First-principles data

According to r2SCAN+rVV10 with HSE06 band edges, CaF2(111)/SrTiN2(001) has a valence-band edge of the film above that of the substrate of -6.37 eV and a conduction-band edge of the film above that of the substrate of 1.20 eV.
According to r2SCAN+rVV10 with HSE06 band edges, CsHgF3(100)/Mg2Sn(110), coincidence cell 2 has a valence-band edge of the film above that of the substrate of -2.20 eV and a conduction-band edge of the film above that of the substrate of 0.0873 eV.
At the r2SCAN+rVV10 level, Si3Ge(112) [diamond structure (110)]/InGaP2(100) [zincblende (110)], coincidence cell 2 (remark: not checked against measurements) shows a valence-band edge of the film above that of the substrate of 0.32 eV and a conduction-band edge of the film above that of the substrate of -0.61 eV.
At the r2SCAN+rVV10 with HSE06 band edges level, SiGe(110)/BiI3(01-12) shows a valence-band edge of the film above that of the substrate of 1.46 eV.
According to r2SCAN+rVV10 with HSE06 band edges, Fm-3m MgS(100) on I41/a SrMoO4(001) has a valence-band edge of the film above that of the substrate of 2.82 eV and a conduction-band edge of the film above that of the substrate of 1.47 eV.
At the r2SCAN+rVV10 with HSE06 band edges level, CaCl2(010)/hexagonal BN(0001) shows a valence-band edge of the film above that of the substrate of -2.04 eV and a conduction-band edge of the film above that of the substrate of -0.511 eV.
At the r2SCAN+rVV10 with HSE06 band edges level, GaSb(110)/SiC(110) [F-43m] shows a valence-band edge of the film above that of the substrate of 1.81 eV and a conduction-band edge of the film above that of the substrate of 0.206 eV.
At the r2SCAN+rVV10 with HSE06 band edges level, GaAs(100)/ZnCr2O4(100) shows a valence-band edge of the film above that of the substrate of 1.67 eV and a conduction-band edge of the film above that of the substrate of -1.28 eV.
According to r2SCAN+rVV10 with HSE06 band edges, CaHCl(001)/Bi2Te2Se(0001) has a valence-band edge of the film above that of the substrate of -1.65 eV and a conduction-band edge of the film above that of the substrate of 2.97 eV.
According to r2SCAN+rVV10 with HSE06 band edges, Pm-3m PbTiO3(100) on Fm-3m MgO(100) has a valence-band edge of the film above that of the substrate of 0.18 eV and a conduction-band edge of the film above that of the substrate of -3.80 eV.
According to r2SCAN+rVV10 with HSE06 band edges, P-421m BaS3(100) on P43212 Cu2S(102) has a valence-band edge of the film above that of the substrate of -0.80 eV and a conduction-band edge of the film above that of the substrate of 0.33 eV.
According to r2SCAN+rVV10 with HSE06 band edges, P-3m1 CaMg2As2(10-11) on R3m KNO3(11-20) has a valence-band edge of the film above that of the substrate of 4.46 eV and a conduction-band edge of the film above that of the substrate of 1.25 eV.
According to r2SCAN+rVV10 with HSE06 band edges, Ta2O5(111)/BaSiF6(10-10) has a valence-band edge of the film above that of the substrate of 2.85 eV and a conduction-band edge of the film above that of the substrate of -2.78 eV.
At the r2SCAN+rVV10 with HSE06 band edges level, Fm-3m NaI(100) on P4/nmm Ba2OTe(001) shows a valence-band edge of the film above that of the substrate of -1.66 eV and a conduction-band edge of the film above that of the substrate of 0.394 eV.
According to r2SCAN+rVV10 with HSE06 band edges, CaZnF4(112)/TeO2(110) has a valence-band edge of the film above that of the substrate of -2.77 eV and a conduction-band edge of the film above that of the substrate of 0.93 eV.
According to r2SCAN+rVV10 with HSE06 band edges, CaHI(001)/GaAs(100) has a valence-band edge of the film above that of the substrate of -2.15 eV and a conduction-band edge of the film above that of the substrate of 0.457 eV.
At the r2SCAN+rVV10 with HSE06 band edges level, P-3m1 MgI2(0001) on Pnma YScO3(110) shows a valence-band edge of the film above that of the substrate of -0.76 eV and a conduction-band edge of the film above that of the substrate of -2.93 eV.
According to r2SCAN+rVV10 with HSE06 band edges, BaNiF6(10-10)/hexagonal CdSe(11-20) has a valence-band edge of the film above that of the substrate of -3.06 eV and a conduction-band edge of the film above that of the substrate of -0.534 eV.
At the r2SCAN+rVV10 with HSE06 band edges level, BaO2H2(001)/AgAuF4(112) shows a valence-band edge of the film above that of the substrate of 0.28 eV and a conduction-band edge of the film above that of the substrate of 4.46 eV.
According to r2SCAN+rVV10 with HSE06 band edges, Cs2PtC2(11-20)/ferroelectric orthorhombic ZrO2(100), coincidence cell 2 has a valence-band edge of the film above that of the substrate of 3.83 eV and a conduction-band edge of the film above that of the substrate of -0.159 eV.
At the r2SCAN+rVV10 with HSE06 band edges level, I-42d CdSiAs2(110) on Fd-3m Si(111) shows a valence-band edge of the film above that of the substrate of -0.437 eV and a conduction-band edge of the film above that of the substrate of -0.0990 eV.
At the r2SCAN+rVV10 with HSE06 band edges level, Pa-3 SrN2O6(111) on R-3 La4Ti3O12(01-12) shows a valence-band edge of the film above that of the substrate of -2.83 eV and a conduction-band edge of the film above that of the substrate of -1.55 eV.
At the r2SCAN+rVV10 with HSE06 band edges level, F-43m SiC(100) on Fm-3m BaO(100) shows a valence-band edge of the film above that of the substrate of -0.533 eV and a conduction-band edge of the film above that of the substrate of -1.54 eV.
According to r2SCAN+rVV10 with HSE06 band edges, Fd-3m C(111) on C2/c PrNbO4(010) (remark: 4f levels left out) has a valence-band edge of the film above that of the substrate of 2.62 eV and a conduction-band edge of the film above that of the substrate of 2.68 eV.